Computed values

Formula, Space group, Functional, Result
cubic perovskite potassium tin triiodide, -, DFT (PBEsol), volume of the conventional unit cell (Z = 1) 228.6 Å³
Sc4As2Se3, C2/m, r2SCAN meta-GGA, volume of the conventional unit cell 419.3 Å³; number of formula units Z 2
orthorhombic Lu2 P1 Ru1, "Amm2, #38", DFT-LDA, volume of the conventional unit cell (8 atoms) 147.3 Å³
NaLuS2, R-3m, B3LYP, "volume of the conventional unit cell (hexagonal axes, 12 atoms) 271.1 Å³; volume per atom 22.59 Å³"
monoclinic niobium(IV) chloride (NbCl4), "C2/m, #12", PET-MAD-S 1.6+D3(BJ) (machine-learned potential), volume of the conventional unit cell (Z = 4) 489.9 Å³
rhombohedral beryllium orthovanadate (Be3V2O8), "R3, #146", r2SCAN meta-GGA, "volume of the conventional unit cell (hexagonal axes, 117 atoms) 1251 Å³"
TmHf5NiSb2, Amm2, r2SCAN meta-GGA, volume of the conventional unit cell (Z = 2) 380.5 Å³
YInO3, P63cm, HSE06 hybrid DFT, volume of the conventional unit cell (Z = 6) 417.9 Å³; volume per atom 13.93 Å³
rhombohedral Bi2 Pb1 Si1, "R3m, #160", SCAN, volume of the conventional unit cell (hexagonal axes) 427.5 Å³; number of atoms in the cell 12
cubic dicobalt germanide (Co2Ge), "Fm-3m, #225", DFT (PBEsol), volume of the conventional unit cell 153.0 Å³; number of atoms in the cell 12
CaLaSi2, Amm2, BLYP, volume of the conventional unit cell 206.8 Å³; number of atoms in the cell 8; volume per atom 25.86 Å³
orthorhombic Al1 Cd1 In1 O4, "Imma, #74", MACE-MPA-0 (machine-learned potential), volume of the conventional unit cell 351.0 Å³; number of formula units Z 4
hexagonal Cd1 S3 Zn2, "P6_3mc, #186", DFT-LDA, volume of the conventional unit cell (12 atoms) 245.6 Å³
Ga2ZrO5, Pbam, r2SCAN meta-GGA, volume of the conventional unit cell 333.8 Å³; number of formula units Z 4
rhombohedral As1 Cd1 In1 S1, "R3m, #160", r2SCAN meta-GGA, volume of the conventional unit cell (hexagonal axes) 324.4 Å³; number of atoms in the cell 12
rhombohedral Cd1 In1 S1 Sb1, "R3m, #160", r2SCAN+rVV10, volume of the conventional unit cell (hexagonal axes) 359.8 Å³; number of formula units Z 3